1. zinc gallium selenide (#11): r2SCAN+rVV10 net magnetic moment 0.00 μB/formula unit
2. RuBe₂ (#189): r2SCAN meta-GGA magnetic moment 0.00 μB per formula unit
3. MnPdO₄ (#12): HSE06+D3(BJ) (remark: other calculations of this phase find no net moment) total spin moment 3.0 μB per formula unit
4. Lu₅Rh₃ (#193): DFT (PBE) magnetic moment 0.00 μB per formula unit